DFT results

crystal & space group & case & method & surface IP [eV] \\
\hline
zinc-blende MgSe & F-43m & (110) surface, ending in MgSe over MgSe, from the bulk band edges & r2SCAN+rVV10 & 6.6 \\
KNaO & P4/nmm & (001) surface & r²SCAN & 2.0 \\
LiScO2 & R-3m & (0001) surface & r²SCAN & 4.5 \\
Bi$_{2}$Al$_{4}$O$_{9}$ & Pbam, #55 & (021) surface, top layer O, then AlO, from the bulk band edges & HSE & 7.0 \\
AgCdGaTe3 & Cm & (010) surface, 6.7 Å film & r²SCAN & 5.3 \\
Sn$_{3}$WO$_{6}$ & C2/c, #15 & (001) surface, top layer O, then Sn, from the bulk band edges & HSE & 6.3 \\
K$_{2}$MnF$_{6}$ & Fm$\bar{3}$m, #225 & (331) surface, top layer a half-occupied layer of F, then a half-occupied layer of KF, a half-occupied layer of Mn, a half-occupied layer of KF, 2 F, a half-occupied layer of F and KF, from the bulk band edges & HSE & 10.1 \\
La$_{3}$Si$_{6}$N$_{11}$ & P4bm, #100 & (111) surface, top layer a half-occupied layer of N, then 2 La, from the bulk band edges & r²SCAN & 4.3 \\